When Mg_Al in wurtzite aluminum nitride is calculated with the study of a defect (r²SCAN, along one configuration coordinate), the full width at half height of the defect luminescence band at room temperature is 0.56 eV and the total Huang-Rhys (HR) factor of the defect centre is 8.5. We ran the study of a defect (r²SCAN, along one configuration coordinate) on Si on Nb's site in Ca2Nb2O7 in P21 and found that its full width at half height of the defect luminescence band at room temperature is 0.79 eV and its total Huang-Rhys (HR) factor of the defect centre is 30.3.